At the OFR2 level, MoPt2 in Immm, No. 71 (biaxially strained by +0.8% in the (100) plane) shows a density of states within about 0.2 eV of the Fermi level of 0.627 states/eV per atom, a mean Fermi velocity of 5.189 10⁵ m/s, an energy relative to the unstrained cell of 3.255 meV/atom and a mean in-plane stress, positive in tension of 4.455 GPa.
At the r²SCAN with HSE06 band edges level, Al on Si's site in Hf3SiO8 in I-42m (in the growth that favours it most) shows a formation energy with Fermi level at valence band top (charge +1) of 0.83 eV and a formation energy with Fermi level at valence band top (charge -1) of 2.27 eV.
At the r²SCAN+rVV10 level, CsRbAu2ZrTe4 in P2, No. 3 shows a mean Bader charge (Cs) of 0.76 e, a mean Bader charge (Rb) of 0.81 e, a mean Bader charge (Au) of -0.40 e, a mean Bader charge (Zr) of 1.69 e and a mean Bader charge (Te) of -0.61 e.
According to r²SCAN+rVV10, C9H7BrN2O in P21/c, No. 14 has an electrons per atom (filled shells, N 2p) of 3.3, a band centre from the valence band top (filled shells, N 2p) of -4.14 eV, an electrons per atom (filled shells, Br 4p) of 5.0 and a band centre from the valence band top (filled shells, Br 4p) of -2.00 eV.
According to r²SCAN, ScAgGa2 in Cmcm has a volume of 17.8 Å³/atom.
At the r²SCAN level, Ti5Ge3C in P63/mcm shows a highest phonon energy of 87 meV.
At the PET-OMat-S (machine-learned potential) level, Ta2Nb2SiP7 in P1, No. 1 shows a shear modulus (Hill average) of 71.03 GPa, a Young's modulus (Hill average) of 181.1 GPa, a Poisson's ratio (Hill average) of 0.275, a longitudinal speed of sound in a polycrystal of 5.838 km/s, a transverse speed of sound in a polycrystal of 3.252 km/s and an elastic Debye temperature of 424.9 K.
At the r²SCAN+rVV10 level, C10H8BrN3O2 in P-1, No. 2 shows an elastic constant (C45) of -1.0 GPa, an elastic constant (C46) of -2.0 GPa and an elastic constant (C56) of 1.4 GPa.
According to r²SCAN with HSE06 band edges, a Ti monovacancy in ordered PbZr0.4Ti0.6O3 in Pmm2, No. 25 (Wyckoff site 2h, x = 0.5, y = 0.31, z = 0.45) has a unpaired electrons (charge +1) of 1, a unpaired electrons (charge 0) of 2 and a unpaired electrons (charge -4) of 0.00.
At the mBJ level, KAgHgS2 in C2/m, No. 12 shows a mean electron effective mass of 0.38 m_e.
At the r²SCAN level, YCuOBr2 in P4/nmm shows a density of 4.97 g/cm³, an energy above competing phases of 22 meV/atom and a cohesive energy of 4.77 eV/atom.
According to r²SCAN + spin-orbit coupling, Cu2MnAlSe4 in I-42m, No. 121 has a magnetic anisotropy constant of 0.098 MJ/m³, a magnetic anisotropy energy of 0.11 meV per magnetic atom, a magnetic anisotropy field of 0.93 T, a magnetic hardness parameter of 1.32, a bound on the energy product of 14 kJ/m³ and a spin magnetisation of 0.26 T.